First-principles data

crystal  symmetry  method  remark  result
Al$_{4}$Cu  I4/mmm, #139  GGA-PBEsol  -  unit cell volume (10 atoms) 148.2 Å³; volume per atom 14.82 Å³
In$_{7}$NAs$_{3}$Sb$_{3}$  R3m, #160  r²SCAN  -  unit cell volume (hexagonal axes) 1233 Å³; number of formula units Z 3
Ca$_{3}$SiO  Imma, #74  CAM-B3LYP  -  unit cell volume 415.1 Å³; number of formula units Z 4
In$_{5}$BN$_{6}$  Cm, #8  GGA-PBE  -  unit cell volume 342.9 Å³; number of formula units Z 2
Cu$_{2}$TlBr$_{3}$  Cmcm, #63  HSEsol  -  unit cell volume 634.6 Å³; number of formula units Z 4
C10H12FNO3  P21  r2SCAN+rVV10  -  unit cell volume 479.0 Å³; number of atoms in the cell 54
AlRh$_{3}$Ce$_{2}$  R$\bar{3}$m, #166  r²SCAN  doubtful: a missing or small moment may come from starting with too little spin, or none  unit cell volume (hexagonal axes, 18 atoms) 323.0 Å³
HfNiGeSi  Pm  GGA-PBEsol  -  unit cell volume (Z = 2) 122.6 Å³
Cd$_{2}$AsCl$_{2}$  P2$_{1}$/c, #14  GGA-PBE  -  unit cell volume 549.6 Å³; number of formula units Z 4; volume per atom 27.48 Å³
ZnPtSr$_{2}$N  P4/mmm, #123  vdW-DF3-opt2  -  unit cell volume (5 atoms) 110.9 Å³; volume per atom 22.19 Å³
CaO  -  r2SCAN+rVV10  -  unit cell volume (Z = 4) 109.2 Å³
W$_{2}$S$_{5}$O  I4/mmm, #139  GGA-PBEsol  -  unit cell volume 362.6 Å³; number of formula units Z 2